Simulation summary

ZnSr3Ge2O8 (P-3m1, #164); r²SCAN; gap slope with pressure 36.1 meV/GPa; calculated gap slope with log volume -3.71 eV; calculated least direct gap slope with log volume -5.35 eV; hydrostatic bulk modulus 103 GPa
Hg3K2Ge2S8 (Aea2, #41); r2SCAN+rVV10; gap slope with pressure -109 meV/GPa; calculated gap slope with log volume 2.54 eV; calculated least direct gap slope with log volume 3.41 eV; hydrostatic bulk modulus 23.2 GPa
BaLa2MnSe5 (barium lanthanum manganese selenide) (I4/mcm, #140); r2SCAN+rVV10; gap slope with pressure -39.0 meV/GPa; calculated gap slope with log volume 2.06 eV; calculated least direct gap slope with log volume 1.95 eV; log moment slope with log volume 0.10; hydrostatic bulk modulus 52.9 GPa
monoclinic ilvaite CaFe3Si2O9H; r2SCAN+U; gap slope with pressure -20.1 meV/GPa; calculated gap slope with log volume 2.72 eV; calculated least direct gap slope with log volume 2.71 eV; log moment slope with log volume 0.04; hydrostatic bulk modulus 136 GPa
tantalum(IV) selenide (Pm, #6); r2SCAN+rVV10; gap slope with pressure -32.3 meV/GPa; calculated gap slope with log volume 1.16 eV; calculated least direct gap slope with log volume 0.22 eV; log moment slope with log volume 0.63; hydrostatic bulk modulus 35.9 GPa; vs experimental value: TaSe2 (phase not stated): bulk modulus 44 GPa
SrBiAuTe3 (strontium bismuth gold telluride) (P2_1/m, #11); r2SCAN+rVV10; gap slope with pressure 65.0 meV/GPa; calculated gap slope with log volume -2.35 eV; hydrostatic bulk modulus 36.2 GPa
monoclinic ErLiO2; r²SCAN (remark: 4f levels left out); gap slope with pressure 66.6 meV/GPa; calculated gap slope with log volume -7.07 eV; calculated least direct gap slope with log volume -6.96 eV; hydrostatic bulk modulus 106 GPa
Ca2Zn7F18 (calcium zinc fluoride) (P-1, #2); r²SCAN; gap slope with pressure 27.1 meV/GPa; calculated gap slope with log volume -1.73 eV; calculated least direct gap slope with log volume -2.55 eV; hydrostatic bulk modulus 63.8 GPa
Ga4SnO7 (gallium tin oxide) (Pmn2_1, #31); r²SCAN; gap slope with pressure 21.0 meV/GPa; calculated gap slope with log volume -0.88 eV; calculated least direct gap slope with log volume -1.72 eV; hydrostatic bulk modulus 41.9 GPa
GeSiON2 (Cm, #8); r²SCAN; gap slope with pressure 60.0 meV/GPa; calculated gap slope with log volume -7.06 eV; calculated least direct gap slope with log volume -7.06 eV; hydrostatic bulk modulus 118 GPa
hexagonal La(OH)3 (P63/m); r²SCAN; gap slope with pressure 46.7 meV/GPa; calculated gap slope with log volume -2.88 eV; calculated least direct gap slope with log volume -2.88 eV; hydrostatic bulk modulus 61.7 GPa
MgNiMn3O8 (magnesium nickel manganese oxide) (R-3m, #166); r2SCAN+U; gap slope with pressure -21.4 meV/GPa; calculated gap slope with log volume 2.35 eV; calculated least direct gap slope with log volume -0.05 eV; log moment slope with log volume 0.33; hydrostatic bulk modulus 110 GPa